PBE+D3(BJ) gives Mo2SSeTe2 [P3m1] a volume of the conventional unit cell of 126.3 Å³ and a number of formula units Z of 1.

SevenNet-l3i5 (machine-learned potential) predicts that TiSe [P63/mmc] has a volume of the conventional unit cell (4 atoms) of 69.03 Å³.